Calculated properties

formula, space group, case, observed, method, remark, result
ZnTi4N2S, P-6m2, -, -, DFT (r2SCAN), -, modulus of the nitrogen nuclear quadrupole coupling e²Qq/h 0.049 MHz; highest nuclear quadrupole resonance frequency of nitrogen 0.037 MHz; electric field gradient V_zz at S 3.57 ×10²¹ V/m²; S quadrupolar asymmetry parameter η_Q 0.00; modulus of the sulfur nuclear quadrupole coupling e²Qq/h 5.99 MHz; highest nuclear quadrupole resonance frequency of sulfur 2.99 MHz
8H-ZnS, P63mc, -, -, hybrid DFT (HSE06), -, HSE06 hole complexity factor 1.2; HSE06 hole effective mass along the lightest direction 1.13 mₑ; HSE06 hole effective mass along the heaviest direction 1.21 mₑ; minimum vertical separation between the two highest valence bands near the VBM (HSE06) 0.00 eV; assured hole Fermi surface complexity factor (HSE06) 1.2; assured HSE06 hole DOS effective mass 1.29 mₑ
La4O4S3, Amm2, -, -, r²SCAN shifted to the HSE06 gap, -, static index of refraction (electronic only) 2.27; electronic part of the relative permittivity (ε_el) 5.14; refractive index n (λ = 589 nm) 2.37; Δn(λ → ∞) 0.340; birefringence (λ = 589 nm) 0.447; Abbe no. 16
CaSnS3, Pnma, -, "CaSnS3 (orthorhombic, Pnma): band gap = 1.72 eV (film)", hybrid DFT (HSE06), -, calculated minimum direct band gap 1.96 eV; calculated band-gap energy (incl. SOC) 1.61 eV; calculated E_g^dir (with SOC) 1.94 eV
NaLiNb2Se4, P-3m1, -, -, hybrid DFT (HSE06), -, calculated minimum direct band gap 1.59 eV; calculated band-gap energy (incl. SOC) 0.97 eV
Sr8Pt2Au, C2/m, -, -, DFT (r2SCAN), -, Sr 4d partial density of states at the Fermi level per eV per Sr atom 0.60; Pt 5d partial density of states at the Fermi level per eV per Pt atom 0.074; Au 5d partial density of states at the Fermi level per eV per Au atom 0.024
TlPbGaCl6, P3, -, -, DFT (r2SCAN), -, density 4.777 g/cc; mean nearest-neighbor separation 2.512 Å; cell parameter a 6.850 Å; c lattice constant 5.937 Å; first-shell ⟨d⟩ at the Cl site 2.383 Å
MnGaGe, P4/nmm, "Co substituting for Ge, 1 in 8", -, DFT (PBEsol), -, substitutional energy 0.18 eV
ZnCN2, R-3m, electrons, -, r²SCAN + spin-orbit coupling, -, highest power factor normalised by the relaxation time at room temperature 11 ×10¹⁰ W/(m K² s); highest power factor normalised by the relaxation time at 600 K 31 ×10¹⁰ W/(m K² s); highest power factor normalised by the relaxation time at 900 K 56 ×10¹⁰ W/(m K² s)
PbVWO6, C2, -, -, r²SCAN+U, -, E_hull 43 meV per atom; density 7.27 g/cc
Sc4As3S, Cmmm, "(001) biaxial strain, ε = +1%", -, PET-MAD-S 1.6 (machine-learned potential), -, energy difference ΔE with respect to the unstrained lattice 2.224 meV per atom; mean biaxial stress (tension positive) 1.729 GPa
K2MgB4N4H20, I4_1/a, hole-type charge carriers, -, r²SCAN + spin-orbit coupling, "The holes are so heavy that they may hop rather than move in bands, which the calculation assumes", Seebeck coefficient α for a doping density of 1e+18/cm³ at 900 K 816 μV/K; Seebeck coefficient α for a doping density of 1e+19/cm³ at 900 K 617 μV/K; Seebeck coefficient α for a doping density of 1e+20/cm³ at 900 K 419 μV/K; Seebeck coefficient α for a doping density of 1e+21/cm³ at 900 K 219 μV/K
Gd2NpN4, Pbam, -, -, r²SCAN shifted to the HSE06 gap, -, a-axis refractive index at 589 nm 2.91; refractive index n_b at 589 nm 2.95; refractive index for 589 nm light polarised parallel to the c-axis 2.93
EuCuSF, P4/nmm, -, -, DFT (r2SCAN), -, splitting between the top valence band and the next same-spin band 0.00 eV; energy separation between the spin-up and spin-down valence-band maxima 1.57 eV
Na2CdMnCl6, R3, -, -, r²SCAN+U, -, electron band mass 0.52 mₑ
FePdCl5, C2/c, -, -, r²SCAN+U+rVV10, -, conduction-band effective mass 2° off the bc-plane normal 0.54 mₑ; m_e* at 2° from c 3.3 mₑ